When a Sn_W center in WRh₃ (P6₃/mmc) (1/6 substitution) is calculated with LDA (remark: doubtful: it includes the strain energy of another functional's geometry), the substitution energy is 0.04 eV. We ran r²SCAN+U+rVV10 on K₃Na₃MnI₈ (R3̄m) and found that its net spin moment is 0.00 μB per atom. We ran MACE-MPA-0 (machine-learned potential) on Ba3Sc2Cu2O5S2 (I4/mmm) (+0.5% biaxial strain in the (110) plane) and found that its V/N is 17.1 Å³/atom. We ran Boltzmann equation in r²SCAN on gallium(II) oxide (Imm2) and found that its relative coherence contribution to the lattice thermal conductivity at room temperature (BTE, r2SCAN) is 0.20 %, its κ_ph anisotropy ratio (max/min, 300 K, r2SCAN-BTE) is 1.89, its smallest principal value of the lattice thermal conductivity tensor at room temperature calculated with the r²SCAN functional is 22.8 W/m·K, its mean ratio of phonon line width to phonon frequency at room temperature (DFT-BTE, r2SCAN) is 0.77 % and its directionally averaged lattice thermal conductivity κ_L at room temperature from the r2SCAN phonon BTE is 32.72 W/m·K. When electrons in InAlAs2 (R3m) is calculated with r²SCAN+SOC, the maximum PF/τ at room temperature with a Seebeck coefficient of at least 100 μV/K in magnitude is 1.1 ×10¹⁰ W/(m K² s) and the maximum PF/τ at 600 K with a Seebeck coefficient of at least 100 μV/K in magnitude is 20 ×10¹⁰ W/(m K² s). When ScTa₂NbC₄ (P2/m) is calculated with r2SCAN (remark: metallic, and in good metals electrons carry most of the heat), the K/G is 1.34, the P-wave velocity V_P is 7.57 km/s, the transverse elastic wave velocity v_t is 4.64 km/s, the mean sound velocity v_m is 5.12 km/s, the Debye temp. is 678 K and the theoretical minimum κ_L is 1.9 W/m·K. When K₂HfSe₃ (Cmcm) is calculated with r²SCAN+rVV10, the electron DOS effective mass is 1.1 m_0, the effective density of states in the conduction band at room temperature is 3e+19 cm⁻³, the energy of the next conduction band above the lowest one is 0.99 eV, the effective mass of holes is 0.70 m_0, the hole density-of-states effective mass is 1.3 m_0 and the effective density of states in the valence band at room temperature is 3.6e+19 cm⁻³. When a (111) slab of Cs₂MnBr₆ (Fm3̄m) (12.2 Å thick film) is calculated with PET-OMat-S (machine-learned potential), the E_surf is 0.04 J/m2.